First-principles data

We ran DFT (PBE) on NaHP₂O₆ (P-1) and found that its unit cell volume is 303.8 Å³ and its number of atoms in the cell is 20.

When titania (Fd-3m) is calculated with Buckingham (force field), the unit cell volume (Z = 8) is 611.9 Å³.

When Mn₃Rh₄Sb₃ (Imm2) is calculated with r²SCAN+rVV10, the unit cell volume (20 atoms) is 344.2 Å³ and the volume per atom is 17.21 Å³.

When CdTiCl₆ (C2) is calculated with PBE+D3(BJ), the unit cell volume is 408.5 Å³, the number of atoms in the cell is 16 and the volume per atom is 25.53 Å³.

When GdNbSiN4 (Pna21) is calculated with r2SCAN meta-GGA, the unit cell volume (Z = 4) is 371.6 Å³.

When Ca₂MgPdCu (Imm2) is calculated with DFT (PBEsol), the unit cell volume (10 atoms) is 220.7 Å³.

We ran r²SCANh on La₂H₄Te (P-3m1) and found that its unit cell volume is 115.8 Å³ and its number of atoms in the cell is 7.

When ammonium tribromostannate(II) (Pnma) is calculated with r²SCAN+rVV10, the unit cell volume (36 atoms) is 658.8 Å³.

When YAl₃O₆ (C2/m) is calculated with DFT (PBE), the unit cell volume (Z = 2) is 234.2 Å³ and the volume per atom is 11.71 Å³.

When Sr₂TiPtO₆ (I4/m) is calculated with r²SCAN0, the unit cell volume (Z = 2) is 236.4 Å³.

When Zn₃Al₂O₆ (Cm) is calculated with DFT-LDA, the unit cell volume is 224.6 Å³ and the number of formula units Z is 2.

We ran rigid-ion Morse (force field) on Li2GeO3 (Cmc21) and found that its unit cell volume is 264.2 Å³ and its number of formula units Z is 4.

We ran r2SCAN meta-GGA on Fe₃Pt₄Al (P4/mmm) and found that its unit cell volume (8 atoms) is 112.3 Å³.

When TaNb₃P₄ (Pmm2) is calculated with DFT (PBE), the unit cell volume is 127.9 Å³ and the number of formula units Z is 1.

When Zr₂Pt₂InBi (I-42d) is calculated with r2SCAN meta-GGA, the unit cell volume is 535.2 Å³, the number of formula units Z is 4 and the volume per atom is 22.30 Å³.

When Sc₂V₃Si₄ (P2₁/c) is calculated with r2SCAN meta-GGA, the unit cell volume (18 atoms) is 266.9 Å³.

When niobium diphosphide (C2/m) is calculated with r2SCAN meta-GGA, the unit cell volume (Z = 4) is 192.5 Å³.

We ran DFT (PBEsol) on MnFePtPd (Cmmm) and found that its unit cell volume (Z = 4) is 220.5 Å³.

When GaSn₂Bi (I-42d) is calculated with r2SCAN meta-GGA, the unit cell volume (Z = 4) is 541.2 Å³.

When In₂AlPSb₂ (P3m1) is calculated with DFT (PBEsol), the unit cell volume is 177.5 Å³ and the number of atoms in the cell is 6.

When Pb2GeSi5 (Cm) is calculated with DFT (PBEsol), the unit cell volume is 389.3 Å³ and the number of atoms in the cell is 16.

When Sc₂CdSi₂ (P4/mbm) is calculated with SCAN, the unit cell volume is 183.7 Å³ and the number of formula units Z is 2.

We ran MACE-MPA-0+D3(BJ) (machine-learned potential) on Mg₂Zn₄Se₃Te₃ (P3m1) and found that its unit cell volume is 322.1 Å³, its number of atoms in the cell is 12 and its volume per atom is 26.84 Å³.

We ran MS2 on hcp Rh (P63/mmc) and found that its unit cell volume is 27.37 Å³ and its number of atoms in the cell is 2.

When Co₆Al₁₉ (C2/m) is calculated with r2SCAN meta-GGA, the unit cell volume (Z = 4) is 1417 Å³.

When cubic BaNbO₃ is calculated with DFT (PBEsol), the unit cell volume (5 atoms) is 67.52 Å³ and the volume per atom is 13.50 Å³.

When Ca₂ScS₃ (P-3m1) is calculated with r2SCAN meta-GGA, the unit cell volume (Z = 1) is 125.5 Å³.

When LiMo₂N₃ (P6₃22) is calculated with r2SCAN meta-GGA, the unit cell volume is 230.2 Å³ and the number of formula units Z is 4.

When TbSF (P4/nmm) is calculated with r2SCAN meta-GGA, the unit cell volume (6 atoms) is 97.92 Å³.

We ran BEEF-vdW on Sr₃SnS (Pm-3m) and found that its unit cell volume (Z = 1) is 184.9 Å³ and its volume per atom is 36.97 Å³.

When TaNbN₂ (P-6m2) is calculated with r2SCAN meta-GGA, the unit cell volume is 43.27 Å³ and the number of formula units Z is 1.

When Ga₂BNP₂ (Cm) is calculated with DFT (PBEsol), the unit cell volume is 168.4 Å³ and the number of atoms in the cell is 12.